According to r2SCAN+rVV10, Cs3BiO4 [Imm2] has an electron effective mass along [001] of 0.51 m₀, an electron effective mass along b of 0.65 m₀ and a m_e* along a of 0.71 m₀.